Computed values

PBEsol gives ordered HfSn0.5Si0.5O4 (space group #2) a unit cell volume (12 atoms) of 123.6 Å³ and a volume per atom of 10.30 Å³.
PET-OMat-S (machine-learned potential) predicts that Ag5Se2Cl (space group #12) has a unit cell volume (Z = 2) of 353.3 Å³ and a volume per atom of 22.08 Å³.
PBEsol gives ordered Mg0.5Zn0.25Cd0.25S0.25Se0.75 (space group #8) a unit cell volume (32 atoms) of 792.4 Å³.
LDA gives La2AlRuO6 (space group #123) a unit cell volume (Z = 1) of 111.6 Å³.